| crystal | space group | theory | result |
|---|---|---|---|
| HfZrTi2N4 | P2/m, #10 | r2SCAN | states at the Fermi level per eV per atom of its element (Hf 5d) 0.32; states at the Fermi level per eV per atom of its element (Zr 4d) 0.42; states at the Fermi level per eV per atom of its element (Ti 3d) 0.95; states at the Fermi level per eV per atom of its element (N 2p) 0.11 |
| La2Ni5Zn2 | R-3m, #166 | r2SCAN | states at the Fermi level per eV per atom of its element (La 5d) 0.50; states at the Fermi level per eV per atom of its element (La 4f) 0.064; states at the Fermi level per eV per atom of its element (Ni 3d) 0.44; states at the Fermi level per eV per atom of its element (Zn 3d) 0.014 |
| La3FeAu | C2/m, #12 | r2SCAN | states at the Fermi level per eV per atom of its element (La 5d) 0.88; states at the Fermi level per eV per atom of its element (La 4f) 0.094; states at the Fermi level per eV per atom of its element (Fe 3d) 0.69; states at the Fermi level per eV per atom of its element (Au 5d) 0.060 |
| Cu3Al | P63/mmc, #194 | r2SCAN | states at the Fermi level per eV per atom of its element (Cu 3d) 0.10; states at the Fermi level per eV per atom of its element (Al 3p) 0.46 |